Calculated properties

At the r²SCAN+rVV10 level, the Au-Sn-Bi compound Au2SnBi (space group Pmmn) shows a bulk resistivity times mean free path along the axis where the product is largest of 13.5 ×10⁻¹⁶ Ω m².

According to r2SCAN, the Ti-Rh-Pd compound Ti5Rh6Pd (space group Immm) has a bulk resistivity times mean free path along the axis where the product is largest of 24.4 ×10⁻¹⁶ Ω m².

According to r2SCAN, the nickel gallium silicide Ni9GaSi2 (space group P4/mmm) has a bulk resistivity times mean free path along the axis where the product is largest of 24.6 ×10⁻¹⁶ Ω m² and a spin polarization P of the electric current of 4 %.

At the r2SCAN level, HoPtSn (space group P-62m) shows a bulk resistivity times mean free path along the axis where the product is largest of 48.4 ×10⁻¹⁶ Ω m².

At the r2SCAN level, the Hf-Zr-Ga compound HfZrGa2 (space group Amm2) shows a bulk resistivity times mean free path along the axis where the product is largest of 31.3 ×10⁻¹⁶ Ω m².

According to r2SCAN, Ru2AlAs (space group P4/mmm) has a bulk resistivity times mean free path along the axis where the product is largest of 13.9 ×10⁻¹⁶ Ω m².

According to r2SCAN, the Mg-Zr compound MgZr2 (space group R-3m) has a bulk resistivity times mean free path along the axis where the product is largest of 97.4 ×10⁻¹⁶ Ω m².

At the r2SCAN level, the yttrium niobium carbide Y2NbC2 (space group C2/c) shows a bulk resistivity times mean free path along the axis where the product is largest of 34.6 ×10⁻¹⁶ Ω m².